crystal & symmetry & theory & strongest infrared line [cm-1] & strongest infrared line's intensity [km/mol] & total infrared intensity [km/mol] & highest polar longitudinal frequency [cm-1] & experimental value \\
\hline
BeO & P42/mnm & DFT (r2SCAN) & 701 & 884 & 1690 & 1171 & BeO (P63mc): zone-centre LO phonon 32.7 THz \\
In4Sn3O12 & P-1, #2 & DFT (r2SCAN) & 428 & 1452 & 13223 & 714 & - \\